Simulation summary

Task: estimate the HSE06+SOC result for p-type carriers in tetragonal ordered BeTe0.6Se0.4 in I-4m2, No. 119.
Answer: thermoelectric power at 300 K and a carrier density of 1e+18 cm⁻³ 373 μV/K, thermoelectric power at 300 K and a carrier density of 1e+19 cm⁻³ 193 μV/K, thermoelectric power at 300 K and a carrier density of 1e+20 cm⁻³ 84 μV/K and thermoelectric power at 300 K and a carrier density of 1e+21 cm⁻³ 33 μV/K

Task: estimate the PBEsol result for a (110) slab of tetragonal Se4Ta in P4/mcc, No. 124 (film 16.7 angstroms in thickness).
Answer: surface energy 0.19 J/m2

Task: estimate the HSE06 result for cubic perovskite CoF3Rb.
Answer: calculated E_g 5.11 eV

Q: What does r2SCAN give for triclinic Bi6MoO18Ti3 in P1, No. 1?
A: The average volume per atom is 13.1 Å3/atom.

Task: estimate the r2SCAN+rVV10 result for amorphous Si43N27C21H9 at 2.429 g/cm³ (remark: a learned potential made the glass).
Answer: mean Born charge of C -2.27 e, mean Born charge of H -0.20 e, mean Born charge of N -2.61 e and mean Born charge of Si 2.81 e

Task: estimate the PBEsol result for rhombohedral Ca3N8Nb3Ta in R-3m, No. 166.
Answer: bulk modulus B_0 185 GPa

Task: estimate the r2SCAN result for monoclinic Cu2Li2NpSe4 in C2/m, No. 12.
Answer: effective mass of holes in the b direction 0.33 m_e, hole effective mass at 2° from the a axis 2.5 m_e and effective mass of holes at 2° to the ab-plane normal 40 m_e

Q: What does r2SCAN give for a (001) slab of tetragonal N2NiSr2 in I4/mmm, No. 139?
A: The surface energy is 0.71 J/m2.

Q: What does r2SCAN give for trigonal S3ScY2 in P-3m1, No. 164?
A: The average volume per atom is 19.9 Å3/atom.

Q: What does r2SCAN give for trigonal Ba5O9Pt2 in P321, No. 150 (for T = 600 K)?
A: The 50% quantile of the κ_L-weighted phonon frequency distribution is 35 cm⁻¹ and the 90% quantile of the κ_L-weighted phonon frequency distribution is 150 cm⁻¹.

Q: What does r2SCAN give for MnRu4Ga3 in Im-3m?
A: The shear modulus of elasticity is 108 GPa and the Young's modulus E is 279 GPa.

Q: What does r2SCAN give for cubic Be13La in Fm-3c, No. 226?
A: The plasma frequency ω_p is 3.94 eV, the r.m.s. Fermi speed is 5.51 ×10⁵ m/s and the λ × ρ_0 is 18.9 ×10⁻¹⁶ Ω m².

Q: What does rVV10 give for CdI2-type I2V in P-3m1, No. 164?
A: The lowest Γ-point phonon frequency excluding acoustic modes (imaginary reported as negative) is 88.13 cm⁻¹.

Q: What does PBEsol give for orthorhombic CCr2N3Zr2 in Imm2, No. 44 (fixed Zr2Mo2CN3 cell)?
A: The DOS within ~0.2 eV of E_F is 0.505 states/eV per atom, the spin polarization P close to the Fermi level is -25.22 % and the maximum atom-resolved spin moment is 0.604 μB.

Task: estimate the r2SCAN+rVV10 result for monoclinic AcNa2Se4Y in P2/m, No. 10.
Answer: EFG V_zz (Y) 1.70 ×10²¹ V/m², electric field gradient asymmetry η at the yttrium nucleus 0.50, EFG V_zz (Ac) 9.75 ×10²¹ V/m² and electric field gradient asymmetry η at the actinium nucleus 0.90

Q: What does r2SCAN+rVV10 with HSE06 band edges give for tetragonal SrHCl(001)/tetragonal Ca2ZnN2(001)?
A: The valence band offset (SrHCl relative to Ca2ZnN2) is -4.33 eV and the conduction band offset (SrHCl relative to Ca2ZnN2) is -0.890 eV.